First-principles data

Q: What does r2SCAN+rVV10 give for CsPuP2S7 (P21/c)?
A: The hole mass (along c) is 31 m_e.

Q: What does r2SCAN+rVV10 give for WNi3MgZn (I4/mmm)?
A: The density of states within about 0.4 eV of the Fermi level is 0.514 states/eV per atom and the energy of mixing from WNi3Zn2 and WNi3Mg2 in the P4/mmm structure is -12.83 meV/atom.

Task: estimate the DFT-r2SCAN result for TaCrIr6 (P4/mmm).
Answer: lattice constant a 5.469 Å, lattice constant c 3.857 Å, density 19.95 g/cm³ and mean distance to the nearest neighbour 2.705 Å

Task: estimate the DFT-r2SCAN result for NZP-type CdZr4(PO4)6 (300 K).
Answer: frequency below which heat is carried in 100 nm grains (90%) 285 cm-1

Task: estimate the HSE06 + SOC result for mobile electrons in BiSnBS4 (P21).
Answer: Seebeck coefficient at 900 K (doping 1e+18 per cm³) -771 μV/K, Seebeck coefficient at 900 K (doping 1e+19 per cm³) -572 μV/K, Seebeck coefficient at 900 K (doping 1e+20 per cm³) -374 μV/K and Seebeck coefficient at 900 K (doping 1e+21 per cm³) -178 μV/K

Task: estimate the r2SCAN with HSE06 band edges result for a germanium-for-indium substitution (Ge_{In}) in bixbyite In2O3 (8a site at x = 0, y = 0, z = 0, growth conditions giving the lowest defect formation energy) (remark: further charges may be stable).
Answer: formation energy with Fermi level in mid gap -1.29 eV

Q: What does r2SCAN+rVV10 give for Bi5Au2S3 (Cmmm) (no spin)?
A: The density is 9.94 g/cm³, the cohesive energy is 3.15 eV/atom and the states at Fermi level is 0.272 per eV per atom.

Q: What does r2SCAN with HSE06 band edges give for a vacancy on the zinc sublattice (V_{Zn}) in Zn2WO4 (C2/c)?
A: The zero phonon line (hole capture at charge -1) is 0.95 eV, the relaxation energy (hole capture at charge -1) is 0.22 eV, the emission peak if radiative (hole capture at charge -1) is 0.73 eV and the emission width at 300 K (hole capture at charge -1) is 0.25 eV.

Q: What does DFT-r2SCAN give for the (101) Mg3HfRh4 surface (P4/mmm) (terminated by 2 Rh, with MgHf beneath)?
A: The work function is 4.21 eV.

In the lab, KBr (rock salt, Fm-3m) shows a band gap of 7.4 eV (mostly low-temperature values).
Task: estimate the DFT-HSE06 result for CsCl-type KBr.
Answer: calculated band gap 5.32 eV

Q: What does r2SCAN+rVV10 give for amorphous hafnium aluminum scandium oxide (Al/(Hf+Al+Sc) = 0.18, Sc/(Hf+Al+Sc) = 0.12) (remark: a learned potential made the glass)?
A: The density is 8.100 g/cm³, the Young's modulus is 154 GPa, the mean coordination of the cations is 6.14, the mean bond length is 2.069 Å and the formation energy is -3.66 eV/atom.

Q: What does DFT-r2SCAN give for the 119Sn Mössbauer spectrum of Ni2Rh4Sn2B (I4/mmm)?
A: The isomer shift against CaSnO3 or SnO2 (Sn) is 1.39 mm/s, the quadrupole splitting (Sn) is 0.30 mm/s, the field gradient Vzz (Sn) is -3.68 ×10²¹ V/m² and the field gradient's asymmetry (Sn) is 0.00.